Simulation summary

At the PET-OMAD-S (machine-learned potential) level, GaTlCu$_{2}$Se$_{4}$ [I-4] shows a polycrystalline transverse sound velocity of 1.853 km s⁻¹ and a Debye characteristic temperature from elastic data of 216.9 K.